ZrFe2B2 (#139) by r²SCAN with spin–orbit coupling -> local orbital moment on Zr for spin quantisation along the c axis 0.001 Bohr magnetons
Ni8GaP2 (#2) by r2SCAN -> Ni 3d projected DOS at the Fermi level (states/eV per Ni atom) 0.64, Ga 4s projected DOS at the Fermi level (states/eV per Ga atom) 0.078, Ga 4p projected DOS at the Fermi level (states/eV per Ga atom) 0.26, P 3p projected DOS at the Fermi level (states/eV per P atom) 0.26